DFT results

We ran r²SCAN on Hg2SSe in I-42d and found that its E_form is -0.2 eV per atom.
We ran r2SCAN+rVV10 on K2HfBr4Cl2 in C2/m and found that its E_form is -2.0 eV per atom.
When NaBaMoF6 in P312 is calculated with r2SCAN+U, the E_form is -3.3 eV per atom.
We ran r²SCAN on Zr2RhGa2 in P4/mbm and found that its E_form is -0.8 eV per atom.